DFT results

Compound, Space group, Functional, Remark, Heat of formation [eV per atom], measured
FeSnSi, I4/mmm, PET-OMat-S (machine-learned potential), -, -0.07, -
NaSn₂As₂, R-3m, optB86b-vdW, -, -0.27, -
Sc₃S₄, C2/m, vdW-DF2, doubtful: it includes the strain energy of another functional's geometry, -2.22, -
wurtzite HgS, P63mc, optB86b-vdW, -, -0.18, "HgS (P3121): formation enthalpy -58.16 kJ/mol (298 K, red form)"
Ca₂Ga, Pnma, DFT-r2SCAN, -, -0.39, -
LaPd₄In₂, I4/mmm, DFT-r2SCAN, -, -0.76, -
Sr₂Mo₂N₅, Pmm2, DFT-r2SCAN, -, -0.89, -
B20 CoSi, P2₁3, r²SCAN+rVV10, -, -0.50, "formation enthalpy -100 kJ/mol, or -0.52 eV/atom (298 K)"
Zr₃NbFe₂, P4/mmm, DFT-HSE06, -, 0.22, -
Al₃N₂P, P3m1, r²SCAN-L, -, -1.00, -
GaGe₂Si₄As, R3m, DFT-r2SCAN, -, -0.08, -
C₁₂H₈CuN₄O₂, P2₁, r²SCAN+rVV10, -, -0.05, -
Rb₂AgCuTe₂, P-6m2, DFT-PBEsol, -, -0.55, -
MnRuBr₆, C2/m, vdW-DF2, doubtful: it includes the strain energy of another functional's geometry, -0.69, -
Sc₂NiBi, Amm2, PET-OMat-S (machine-learned potential), -, -0.43, -
CuCoS₄, P2₁/c, DFT-r2SCAN, -, -0.31, -